Calculated properties

We ran r²SCAN+D3 on tetragonal Ti₂Na₂Sb₂O in I4/mmm, No. 139 (remark: in its own antiferromagnetic order) and found that its magnetization M is 0.00 μB per atom.
When orthorhombic MoNaRb₂OF₅ in Fmm2, No. 42 is calculated with r²SCAN+U, the magnetization M is 0.00 μB per atom.
When Na2FeU2(C2O4)6·4H2O in P-1 is calculated with r²SCAN+U, the magnetization M is 0.15 μB per atom.
When monoclinic Np₂HgCl₆ in C2/m, No. 12 is calculated with r²SCAN+rVV10, the magnetization M is 0.00 μB per atom.
We ran r2SCAN meta-GGA on monoclinic OsEuSr₂O₆ in P2₁/c, No. 14 and found that its magnetization M is 0.00 μB per atom.
When tetragonal MnAg₂SiSe₄ in I4̄, No. 82 (same cell size and shape as Na₂MnSiSe₄) is calculated with HSE06 hybrid DFT, the magnetization M is 0.00 μB per atom.
When a (100)-oriented orthorhombic Pd₅V surface in Cmmm, No. 65 (film thickness 7.7 Å) is calculated with DFT-LDA, the magnetization M is 0.16 μB per atom.
We ran WC on HfTiF6 in Fm-3m and found that its magnetization M is 0.25 μB per atom.
We ran HSE06 hybrid DFT on a (001) film of NiPt (about 8 Å thick, with Co for the outermost Ni) and found that its magnetization M is 1.01 μB per atom.
We ran PBEsol+SOC on tetragonal Co₄Fe₃Ge in P4/mmm, No. 123 and found that its magnetization M is 1.77 μB per atom.
We ran r²SCAN+rVV10 on cubic AuFe₄Zr in F4̄3m, No. 216 (ε_biax = -0.5% in the (001) plane) and found that its magnetization M is 1.53 μB per atom.
When tetragonal Ru₄CoHf₅ in P4/mmm, No. 123 is calculated with r2SCAN meta-GGA, the magnetization M is 0.12 μB per atom.